Calculations on BiY₆P₂Se₃ [C2/m] with r2SCAN+rVV10 yield a Re εr at 633 nm wavelength of 4.0 and an imaginary permittivity ε″ at 633 nm of 4.0. With r2SCAN, we obtain for rhabdophane-type SmPO₄ [P6₄22] a ΔE(VB1–VB2) of 0.16 eV. Calculations on NaBr₁₁ [P-1] with r2SCAN+rVV10 yield an occupation n_4p per Br atom of 5.1 and a Br 4p-band center vs. VBM (occupied states) of -2.08 eV. With r2SCAN, we obtain for Ba2La4CuPtO10 [Cmmm] (at 600 K) a phononic part of the thermal conductivity of 1.6 W/m-K, a κL (isotopically pure) of 1.6 W/m-K, a lattice thermal conductivity at a crystallite size of 100 nm of 1.5 W/m-K, a lattice heat diffusivity of 0.62 mm²/s, a ρc_v of 2.56 MJ/(m³ K) and a heat-capacity-weighted mean anharmonic linewidth relative to frequency (%) of 7.4. With rVV10, we obtain for TiWTe₄ [Cm] a mean atomic volume of 26.8 Å3/atom. With r2SCAN, we obtain for KTl₃C₄O₁₂ [R32] a thallium 6s density of states at the Fermi energy per eV per thallium atom of 0.73, a thallium 6p density of states at the Fermi energy per eV per thallium atom of 0.024, a carbon 2p density of states at the Fermi energy per eV per carbon atom of 0.028 and an oxygen 2p density of states at the Fermi energy per eV per oxygen atom of 0.14. With HSE06 + SOC, we obtain for holes in BaMgSiO4 [P63] (remark: The holes are so heavy that they may hop rather than move in bands, which the calculation assumes) a S (300 K, doping 1e+18 cm⁻³) of 769 μV/K, a S (300 K, doping 1e+19 cm⁻³) of 570 μV/K, a S (300 K, doping 1e+20 cm⁻³) of 372 μV/K and a S (300 K, doping 1e+21 cm⁻³) of 175 μV/K. With r2SCAN + SOC, we obtain for Ga5As3S3 [Pmm2] an intrinsic σ/τ along the a axis at 900 K of 0.0031 ×10¹⁸ per Ω m s, an intrinsic σ/τ along b at 900 K of 0.00076 ×10¹⁸ per Ω m s and a σcc/τ at zero doping and T = 900 K of 0.0012 ×10¹⁸ per Ω m s. With HSE06 + SOC, we obtain for electrons in HgZnTe2 [Cm] a largest ratio of power factor to scattering time at 900 K with a thermopower of at least 100 μV/K in magnitude of 4.8 ×10¹⁰ W/(m K² s). With r2SCAN+rVV10, we obtain for GeAs₂Te₄ [Pnma] a density-of-states mass of conduction electrons of 1.4 m_e, an electron effective density of states (Nc) at 300 K of 4e+19 per cm³, an energy distance from the lowest conduction band to the next of 0.00 eV, a hole mass of 0.57 m_e, a hole DOS effective mass of 1.1 m_e and a valence band effective density of states Nv at 300 K of 2.9e+19 per cm³. Calculations on InTiSc₂O [P4/mmm] (at the lattice parameters of Sc₂TiAlO) with r2SCAN+D3(BJ) yield a density of electronic states g(E) within roughly 0.2 eV on either side of the Fermi level of 0.651 states/eV per atom, a spin polarisation near the Fermi level of 10.40 % and a max. atomic spin moment ms of 0.648 μ_B. Calculations on In₂SeS₂ [I4₁md] with r2SCAN (remark: signs depend on the cell's orientation) yield a d33 (SHG) of 9.77 pm/V and a d31 (SHG) of -1.54 pm/V.